## tetragonal SrRuPdAs2 [I-4m2, #119]
r²SCAN results
arsenic 4p occupation number per atom: 3.8
centroid of the occupied As 4p PDOS (EF = 0): -4.22 eV

## tetragonal AgGa2Al5 [I4/mmm, #139]
r²SCAN results
silver 4d occupation number per atom: 9.7
centroid of the occupied Ag 4d PDOS (EF = 0): -5.99 eV
gallium 4s occupation number per atom: 1.1
centroid of the occupied Ga 4s PDOS (EF = 0): -6.12 eV
gallium 4p occupation number per atom: 2.2
centroid of the occupied Ga 4p PDOS (EF = 0): -4.36 eV

## monoclinic Cs3Mn2O4 [P21/c, #14]
r²SCAN+U results
cesium 5p occupation number per atom: 5.9
occupied Cs 5p band centre relative to the VBM: -9.05 eV
manganese 3d occupation number per atom: 5.1
occupied Mn 3d band centre relative to the VBM: -3.17 eV
oxygen 2p occupation number per atom: 5.2
occupied O 2p band centre relative to the VBM: -2.89 eV

## La2ScAl2 [P4/mbm]
r²SCAN results
lanthanum 5d occupation number per atom: 2.3
centroid of the occupied La 5d PDOS (EF = 0): -1.15 eV
lanthanum 4f occupation number per atom: 0.1
centroid of the occupied La 4f PDOS (EF = 0): -0.67 eV
scandium 3d occupation number per atom: 1.5
centroid of the occupied Sc 3d PDOS (EF = 0): -0.72 eV

## orthorhombic Ce2PuN4 [Pbam, #55]
r²SCAN results
plutonium 5f occupation number per atom: 4.9
occupied Pu 5f band centre relative to the VBM: -1.43 eV
nitrogen 2p occupation number per atom: 3.8
occupied N 2p band centre relative to the VBM: -2.73 eV

## monoclinic Cu2InSe3 [Cc, #9]
r²SCAN results
copper 3d occupation number per atom: 9.7
centroid of the occupied Cu 3d PDOS (EF = 0): -2.17 eV
indium 5s occupation number per atom: 1.1
centroid of the occupied In 5s PDOS (EF = 0): -6.27 eV
indium 5p occupation number per atom: 1.6
selenium 4p occupation number per atom: 4.7

## orthorhombic YMn2PN [Cmcm, #63]
r²SCAN results
yttrium 4d occupation number per atom: 1.8
centroid of the occupied Y 4d PDOS (EF = 0): -3.32 eV
manganese 3d occupation number per atom: 5.7
centroid of the occupied Mn 3d PDOS (EF = 0): -2.76 eV
phosphorus 3p occupation number per atom: 4.0
centroid of the occupied P 3p PDOS (EF = 0): -4.57 eV

## orthorhombic Zr5Si2Sb2 [Cmce, #64]
r²SCAN results
antimony 5p occupation number per atom: 3.6
centroid of the occupied Sb 5p PDOS (EF = 0): -3.37 eV

## orthorhombic Sr2Au4In3 [Cmce, #64]
r²SCAN results
gold 5d occupation number per atom: 9.7
centroid of the occupied Au 5d PDOS (EF = 0): -4.74 eV
indium 5s occupation number per atom: 1.4
centroid of the occupied In 5s PDOS (EF = 0): -5.61 eV
indium 5p occupation number per atom: 2.5
centroid of the occupied In 5p PDOS (EF = 0): -3.08 eV

## monoclinic Cs3RbK2F6 [C2/m, #12]
r²SCAN results
fluorine 2p occupation number per atom: 5.8
occupied F 2p band centre relative to the VBM: -0.37 eV

## cubic Li4Ag3CaF12 [Im-3, #204]
r²SCAN results
silver 4d occupation number per atom: 9.3
occupied Ag 4d band centre relative to the VBM: -2.39 eV
fluorine 2p occupation number per atom: 5.7
occupied F 2p band centre relative to the VBM: -2.99 eV

## YRuGa3 [Pm-3m]
r²SCAN results
yttrium 4d occupation number per atom: 2.3
centroid of the occupied Y 4d PDOS (EF = 0): -2.65 eV
ruthenium 4d occupation number per atom: 7.4
centroid of the occupied Ru 4d PDOS (EF = 0): -2.08 eV
gallium 4s occupation number per atom: 1.0
centroid of the occupied Ga 4s PDOS (EF = 0): -6.63 eV